MgBaH4 (Cmcm), (110) surface, slab thickness = 3.9 Å by DFT-r2SCAN => surface energy 0.54 J/m²
AgIrZrSc (F-43m), (110) surface, slab thickness = 4.7 Å by PET-MAD-S 1.6 (machine-learned potential) => surface energy 1.33 J/m²
Th2CI3 (Pbcn), (010) surface by r2SCAN+D4 => surface energy 0.16 J/m²
dirubidium disulfide (Rb2S2) (P-62m), (10-10) surface by DFT-r2SCAN => surface energy 0.32 J/m²
Mn6ScGe6 (P6/mmm), (0001) surface, half a plane of Ge termination above Ge by DFT-r2SCAN => surface energy 1.66 J/m²
eta-carbide-type Cu2Ti4O, (100) surface by DFT-r2SCAN => surface energy 2.20 J/m²
CaMnSb3 (Pbcm), (111) surface by DFT-r2SCAN => surface energy 0.52 J/m²
Cr3InMn2Se8 (R-3m), (0001) surface, half a plane of In termination above Mn by DFT-r2SCAN => surface energy 0.53 J/m²